Computed values

According to r2SCAN, HfIr₆Sn (#38) has a unit-cell volume (Z = 6) of 740.8 Å³. At the r2SCAN level, Ni9Zn2SbN3 (P4/mmm) shows a unit-cell volume (Z = 1) of 162.6 Å³. At the r2SCAN+rVV10 level, LiSr₄BiTe₃ (#59) shows a unit-cell volume of 625.3 Å³ and a number of atoms in the cell of 18. According to MACE-MPA-0 (machine-learned potential), CoPtGe₂ (#31) has a unit-cell volume of 120.2 Å³, a number of formula units Z of 2 and a volume per atom of 15.02 Å³. According to rigid-ion Morse (force field), NdScO₃ (#62) has a unit-cell volume of 260.6 Å³ and a number of atoms in the cell of 20. At the PET-OMAD-S+D3(BJ) (machine-learned potential) level, HgMg₂S₂Se (#160) shows a unit-cell volume (hexagonal axes, Z = 3) of 427.8 Å³. According to r2SCAN+rVV10, NdHTe (#129) has a unit-cell volume (Z = 2) of 127.3 Å³. At the r2SCAN level, Mg₂SnSiN₄ (#6) shows a unit-cell volume of 98.80 Å³, a number of formula units Z of 1 and a volume per atom of 12.35 Å³. At the rev-vdW-DF2 level, AgAu₂TeSe₃I (#8) (remark: doubtful: it relaxed to a cell whose proportions differ from the given one's by over 8%) shows a unit-cell volume (Z = 2) of 441.4 Å³. At the PET-OMAD-S (machine-learned potential) level, LiRhPdZn (#216) shows a unit-cell volume (Z = 4) of 206.2 Å³. According to PBE+U, Ba₂Lu₂Mn₄O₁₁ (#65) has a unit-cell volume of 476.1 Å³, a number of atoms in the cell of 38 and a volume per atom of 12.53 Å³. At the PBE+D3(BJ) level, AgAsO₂ (#99) shows a unit-cell volume (4 atoms) of 52.42 Å³ and a volume per atom of 13.11 Å³. At the optB88-vdW level, Sr6Sb2AsBr3 (C2/m) shows a unit-cell volume of 854.3 Å³ and a number of atoms in the cell of 24. According to r2SCAN, NaGaTe₂ (#140) has a unit-cell volume of 463.1 Å³, a number of formula units Z of 4 and a volume per atom of 28.95 Å³. According to r2SCAN, YMg₃Co (#11) has a unit-cell volume of 214.2 Å³ and a number of formula units Z of 2. At the r2SCAN level, Ti₃In (#59) shows a unit-cell volume of 144.3 Å³ and a number of formula units Z of 2. At the r2SCAN level, AgAu₇ (#225) shows a unit-cell volume (32 atoms) of 559.7 Å³. According to r2SCAN, UCo4B (P6/mmm) has a unit-cell volume of 143.4 Å³, a number of atoms in the cell of 12 and a volume per atom of 11.95 Å³. According to r2SCAN, Bi₅Ir₃Mo₁₂O₄₈ (#146) has a unit-cell volume (hexagonal axes) of 4082 Å³ and a number of atoms in the cell of 204. At the r2SCAN level, Ga₂TiO₅ (#63) shows a unit-cell volume (32 atoms) of 357.0 Å³ and a volume per atom of 11.16 Å³. At the PET-OMAD-S (machine-learned potential) level, Y₂GaSn₂Bi (#38) shows a unit-cell volume of 304.8 Å³ and a number of atoms in the cell of 12. At the r2SCAN level, Tc₂BH (#166) shows a unit-cell volume (hexagonal axes, Z = 3) of 109.7 Å³. According to LDA, Cu₆In₂N (#225) has a unit-cell volume (36 atoms) of 448.4 Å³ and a volume per atom of 12.46 Å³. According to r2SCAN, MnFe2In (Fm-3m) (remark: not the ground state) has a unit-cell volume (16 atoms) of 230.7 Å³.